First-principles data

Compound, Space group, Method, Remark, Calculated onset above band gap [eV], Onset of direct absorption at 10 per μm [eV], Direct absorption at 589 nm [per μm], Efficiency of an ideal solar cell 0.5 μm thick by direct absorption [%]
β-MnO2, No. 136, r2SCAN+U shifted to the HSE06 gap, -, 0.55, 2.47, 0.23, 13.8
triclinic VSn2RbBr8, No. 2, r2SCAN+U+rVV10 shifted to the HSE06 gap, -, 0.13, 4.42, 9.5, 19.0
Ag3Sc3ZrTe8, R-3m, r2SCAN+rVV10 shifted to the HSE06 gap, -, 0.35, 1.72, 44, 15.7
TbY3S6, P21/m, r2SCAN shifted to the HSE06 gap, 4f levels left out, 0.63, 3.71, 0.014, 8.7
rhombohedral ReBa2TlO6, No. 148, r2SCAN shifted to the HSE06 gap, -, 0.00, 2.61, 0.00, 16.5
triclinic C16H15ClN4O2, No. 2, r2SCAN+rVV10 shifted to the HSE06 gap, -, 0.00, 2.75, 0.00, 6.8
CeZnPN, R-3m, r2SCAN shifted to the HSE06 gap, -, 0.25, 1.72, 37, 26.7
monoclinic FeCoLaSrO6, No. 8, r2SCAN+U shifted to the HSE06 gap, -, 0.82, 1.72, 43, 11.8
rhombohedral ordered PbTe0.5Se0.5, No. 166, r2SCAN+rVV10 shifted to the HSE06 gap, -, 0.27, 1.74, 34, 25.1
CuInSiSe4, I-4, r2SCAN+rVV10 shifted to the HSE06 gap, -, 0.03, 2.85, 0.00, 17.4
LuTeI, P3m1, r2SCAN shifted to the HSE06 gap with spin–orbit coupling, -, 0.82, 3.12, 0.00, 2.5
monoclinic CdCeNa2Se4, No. 10, r2SCAN+rVV10 shifted to the HSE06 gap, -, 0.10, 1.93, 15, 28.6